Calculated properties

compound; symmetry; method; result
Sc2PSb; P63/mmc; DFT-PBEsol; unit cell volume (8 atoms) 168.7 Å³
γ-TiCu; P4/nmm; DFT-PBEsol; "unit cell volume 55.31 Å³; number of atoms in the cell 4"
Ca₂Ag₂Al₅Ga; Amm2; DFT (r2SCAN); "unit cell volume 403.8 Å³; number of formula units Z 2"
NbIrCoAl; F-43m; DFT (r2SCAN); "unit cell volume 230.1 Å³; number of formula units Z 4"
CuPt-ordered InGaP₂; R3m; PET-OMAD-S (machine-learned potential); "unit cell volume (hexagonal axes) 273.0 Å³; number of formula units Z 3"
GdCuHg30Se8S24; Cm; r2SCAN+rVV10; unit cell volume (Z = 2) 3361 Å³
Ca2TiNbO6; P4/mmm; MACE-MPA-0 (machine-learned potential); "unit cell volume 125.0 Å³; number of atoms in the cell 10"
MgRh₂P; Cmcm; DFT (r2SCAN); "unit cell volume 227.2 Å³; number of formula units Z 4"
Sb₂STe₂; P2/m; rev-vdW-DF2; "unit cell volume 299.7 Å³; number of formula units Z 2"
Mn₆PtAu₂; Immm; DFT (r2SCAN); "unit cell volume 276.1 Å³; number of atoms in the cell 18; volume per atom 15.34 Å³"
ordered CuGaTe₁.₅S₀.₅; C2; r2SCAN+rVV10; unit cell volume (16 atoms) 392.5 Å³
FePd₂Cu; Fmmm; DFT (r2SCAN); "unit cell volume 215.9 Å³; number of atoms in the cell 16; volume per atom 13.50 Å³"
LiPtGa; P6₃/mmc; DFT-PBEsol; unit cell volume (Z = 2) 86.03 Å³
Sr₂CoGa₂O₆; C2/m; PET-OMat-S (machine-learned potential); "unit cell volume 314.7 Å³; number of atoms in the cell 22; volume per atom 14.31 Å³"
Sr₂Ag₄ZnGe₃; P-4m2; DFT (r2SCAN); "unit cell volume (Z = 1) 215.9 Å³; volume per atom 21.59 Å³"
Mg₆Zn₂Te₇Se; Imm2; SevenNet-0 (machine-learned potential); "unit cell volume 836.9 Å³; number of formula units Z 2"